We ran HSE06 + spin-orbit coupling on Si0.9375Ge0.0625/Si0.625Ge0.375 on Si0.75Ge0.25(001) and found that its CBM of Si<sub>0.625</sub>Ge<sub>0.375</sub> relative to Si<sub>0.9375</sub>Ge<sub>0.0625</sub> is 0.237 eV, its VBM of Si<sub>0.9375</sub>Ge<sub>0.0625</sub> relative to Si<sub>0.625</sub>Ge<sub>0.375</sub> is -0.240 eV, its calculated bandgap of Si<sub>0.9375</sub>Ge<sub>0.0625</sub> is 0.978 eV and its calculated bandgap of Si<sub>0.625</sub>Ge<sub>0.375</sub> is 0.976 eV.

We ran HSE06 + spin-orbit coupling on the In<sub>x</sub>Ga<sub>1−x</sub>As (x = 0.3125)–GaAs<sub>1−x</sub>P<sub>x</sub> (x = 0.1875) heterointerface, pseudomorphic on GaAs(001) and found that its CBM of GaAs<sub>0.8125</sub>P<sub>0.1875</sub> relative to In<sub>0.3125</sub>Ga<sub>0.6875</sub>As is 0.391 eV, its VBM of In<sub>0.3125</sub>Ga<sub>0.6875</sub>As relative to GaAs<sub>0.8125</sub>P<sub>0.1875</sub> is 0.190 eV, its calculated bandgap of In<sub>0.3125</sub>Ga<sub>0.6875</sub>As is 0.878 eV and its calculated bandgap of GaAs<sub>0.8125</sub>P<sub>0.1875</sub> is 1.46 eV.

We ran HSE06 + spin-orbit coupling on the Ge–Si<sub>1−x</sub>Ge<sub>x</sub> (x = 0.53125) heterointerface, pseudomorphic on Ge(001) and found that its CBM of Si<sub>0.46875</sub>Ge<sub>0.53125</sub> relative to Ge is -0.305 eV, its VBM of Ge relative to Si<sub>0.46875</sub>Ge<sub>0.53125</sub> is 0.270 eV, its calculated bandgap of Ge is 0.716 eV and its calculated bandgap of Si<sub>0.46875</sub>Ge<sub>0.53125</sub> is 0.681 eV.

When CdTe/Zn0.375Mg0.625Te on CdTe(110) is calculated with HSE06 + spin-orbit coupling, the CBM of Zn<sub>0.375</sub>Mg<sub>0.625</sub>Te relative to CdTe is 0.538 eV, the VBM of CdTe relative to Zn<sub>0.375</sub>Mg<sub>0.625</sub>Te is 0.308 eV, the calculated bandgap of CdTe is 1.27 eV and the calculated bandgap of Zn<sub>0.375</sub>Mg<sub>0.625</sub>Te is 2.11 eV.

We ran a dielectric-dependent hybrid + spin-orbit coupling on the β-(Al<sub>x</sub>Ga<sub>1−x</sub>)<sub>2</sub>O<sub>3</sub> (x = 0.25)–β-(Al<sub>x</sub>Ga<sub>1−x</sub>)<sub>2</sub>O<sub>3</sub> (x = 0.375) heterointerface, pseudomorphic on β-Al<sub>0.75</sub>Ga<sub>1.25</sub>O<sub>3</sub>(−201) and found that its CBM of β-Al<sub>0.75</sub>Ga<sub>1.25</sub>O<sub>3</sub> relative to β-Al<sub>0.5</sub>Ga<sub>1.5</sub>O<sub>3</sub> is 0.247 eV, its calculated bandgap of β-Al<sub>0.5</sub>Ga<sub>1.5</sub>O<sub>3</sub> is 5.610 eV and its calculated bandgap of β-Al<sub>0.75</sub>Ga<sub>1.25</sub>O<sub>3</sub> is 5.946 eV.

We ran HSE06 + spin-orbit coupling on the AlAs–AlAs<sub>1−x</sub>Sb<sub>x</sub> (x = 0.125) heterointerface, pseudomorphic on AlAs<sub>0.875</sub>Sb<sub>0.125</sub>(001) and found that its CBM of AlAs<sub>0.875</sub>Sb<sub>0.125</sub> relative to AlAs is 0.0474 eV, its VBM of AlAs relative to AlAs<sub>0.875</sub>Sb<sub>0.125</sub> is -0.201 eV, its calculated bandgap of AlAs is 1.90 eV and its calculated bandgap of AlAs<sub>0.875</sub>Sb<sub>0.125</sub> is 1.74 eV.

When the KTa<sub>x</sub>Nb<sub>1−x</sub>O<sub>3</sub> (x = 0.5)–LaGa<sub>x</sub>Y<sub>1−x</sub>O<sub>3</sub> (x = 0.75) heterointerface, pseudomorphic on SrTiO<sub>3</sub>(001) is calculated with a dielectric-dependent hybrid + spin-orbit coupling (remark: this method failed a lab check: barrier for electrons), the CBM of LaGa<sub>0.75</sub>Y<sub>0.25</sub>O<sub>3</sub> relative to KTa<sub>0.5</sub>Nb<sub>0.5</sub>O<sub>3</sub> is 3.108 eV.

We ran a dielectric-dependent hybrid + spin-orbit coupling on the Ca<sub>0.5</sub>Pb<sub>0.5</sub>Zr<sub>0.25</sub>Ti<sub>0.75</sub>O<sub>3</sub>–CaSnO<sub>3</sub> heterointerface, pseudomorphic on NdScO<sub>3</sub>(001) (remark: this method failed a lab check: barrier for electrons) and found that its CBM of CaSnO<sub>3</sub> relative to Ca<sub>0.5</sub>Pb<sub>0.5</sub>Zr<sub>0.25</sub>Ti<sub>0.75</sub>O<sub>3</sub> is 0.312 eV.

When the La<sub>x</sub>Bi<sub>1−x</sub>ScO<sub>3</sub> (x = 0.5)–PbTiO<sub>3</sub> heterointerface, pseudomorphic on GdScO<sub>3</sub>(001) is calculated with a dielectric-dependent hybrid + spin-orbit coupling (remark: this method failed a lab check: barrier for electrons), the CBM of PbTiO<sub>3</sub> relative to La<sub>0.5</sub>Bi<sub>0.5</sub>ScO<sub>3</sub> is -1.16 eV.

When the ZnSe–ZnSe<sub>1−x</sub>Te<sub>x</sub> (x = 0.1875) heterointerface, pseudomorphic on GaAs(001) is calculated with HSE06 + spin-orbit coupling, the CBM of ZnSe<sub>0.8125</sub>Te<sub>0.1875</sub> relative to ZnSe is 0.071 eV, the VBM of ZnSe relative to ZnSe<sub>0.8125</sub>Te<sub>0.1875</sub> is -0.383 eV, the calculated bandgap of ZnSe is 2.318 eV and the calculated bandgap of ZnSe<sub>0.8125</sub>Te<sub>0.1875</sub> is 2.006 eV.

We ran HSE06 + spin-orbit coupling on the AlAs–GaAs<sub>1−x</sub>P<sub>x</sub> (x = 0.375) heterointerface, pseudomorphic on GaAs(001) and found that its CBM of GaAs<sub>0.625</sub>P<sub>0.375</sub> relative to AlAs is 0.111 eV, its VBM of AlAs relative to GaAs<sub>0.625</sub>P<sub>0.375</sub> is -0.477 eV, its calculated bandgap of AlAs is 1.971 eV and its calculated bandgap of GaAs<sub>0.625</sub>P<sub>0.375</sub> is 1.605 eV.

When the β-(In<sub>x</sub>Ga<sub>1−x</sub>)<sub>2</sub>O<sub>3</sub> (x = 0.125)–β-AlIn<sub>x</sub>Ga<sub>1−x</sub>O<sub>3</sub> (x = 0.5) heterointerface, pseudomorphic on β-Ga<sub>2</sub>O<sub>3</sub>(001) is calculated with a dielectric-dependent hybrid + spin-orbit coupling, the CBM of β-AlIn<sub>0.5</sub>Ga<sub>0.5</sub>O<sub>3</sub> relative to β-In<sub>0.25</sub>Ga<sub>1.75</sub>O<sub>3</sub> is 0.285 eV, the calculated bandgap of β-In<sub>0.25</sub>Ga<sub>1.75</sub>O<sub>3</sub> is 4.863 eV and the calculated bandgap of β-AlIn<sub>0.5</sub>Ga<sub>0.5</sub>O<sub>3</sub> is 5.142 eV.

We ran HSE06 + spin-orbit coupling on the In<sub>0.125</sub>Ga<sub>0.875</sub>P<sub>0.875</sub>Sb<sub>0.125</sub>–GaAs heterointerface, pseudomorphic on GaAs(001) and found that its CBM of GaAs relative to In<sub>0.125</sub>Ga<sub>0.875</sub>P<sub>0.875</sub>Sb<sub>0.125</sub> is -0.252 eV, its VBM of In<sub>0.125</sub>Ga<sub>0.875</sub>P<sub>0.875</sub>Sb<sub>0.125</sub> relative to GaAs is -0.109 eV, its calculated bandgap of In<sub>0.125</sub>Ga<sub>0.875</sub>P<sub>0.875</sub>Sb<sub>0.125</sub> is 1.665 eV and its calculated bandgap of GaAs is 1.304 eV.

When the GaAs<sub>1−x</sub>Sb<sub>x</sub> (x = 0.6875)–In<sub>x</sub>Al<sub>1−x</sub>P (x = 0.9375) heterointerface, pseudomorphic on InP(110) is calculated with HSE06 + spin-orbit coupling, the CBM of In<sub>0.9375</sub>Al<sub>0.0625</sub>P relative to GaAs<sub>0.3125</sub>Sb<sub>0.6875</sub> is -0.277 eV, the VBM of GaAs<sub>0.3125</sub>Sb<sub>0.6875</sub> relative to In<sub>0.9375</sub>Al<sub>0.0625</sub>P is 1.051 eV, the calculated bandgap of GaAs<sub>0.3125</sub>Sb<sub>0.6875</sub> is 0.693 eV and the calculated bandgap of In<sub>0.9375</sub>Al<sub>0.0625</sub>P is 1.468 eV.

We ran HSE06 + spin-orbit coupling on the Si<sub>0.6875</sub>Ge<sub>0.1875</sub>Sn<sub>0.125</sub>–Si<sub>1−x</sub>Ge<sub>x</sub> (x = 0.75) heterointerface, pseudomorphic on Si<sub>0.25</sub>Ge<sub>0.75</sub>(001) and found that its CBM of Si<sub>0.25</sub>Ge<sub>0.75</sub> relative to Si<sub>0.6875</sub>Ge<sub>0.1875</sub>Sn<sub>0.125</sub> is 0.250 eV, its VBM of Si<sub>0.6875</sub>Ge<sub>0.1875</sub>Sn<sub>0.125</sub> relative to Si<sub>0.25</sub>Ge<sub>0.75</sub> is -0.141 eV, its calculated bandgap of Si<sub>0.6875</sub>Ge<sub>0.1875</sub>Sn<sub>0.125</sub> is 0.815 eV and its calculated bandgap of Si<sub>0.25</sub>Ge<sub>0.75</sub> is 0.925 eV.

We ran a dielectric-dependent hybrid + spin-orbit coupling on the β-Al<sub>x</sub>In<sub>1−x</sub>GaO<sub>3</sub> (x = 0.75)–β-(Al<sub>x</sub>Ga<sub>1−x</sub>)<sub>2</sub>O<sub>3</sub> (x = 0.25) heterointerface, pseudomorphic on β-Al<sub>0.5</sub>Ga<sub>1.5</sub>O<sub>3</sub>(−201) and found that its CBM of β-Al<sub>0.5</sub>Ga<sub>1.5</sub>O<sub>3</sub> relative to β-Al<sub>0.75</sub>In<sub>0.25</sub>GaO<sub>3</sub> is -0.157 eV, its calculated bandgap of β-Al<sub>0.75</sub>In<sub>0.25</sub>GaO<sub>3</sub> is 5.602 eV and its calculated bandgap of β-Al<sub>0.5</sub>Ga<sub>1.5</sub>O<sub>3</sub> is 5.554 eV.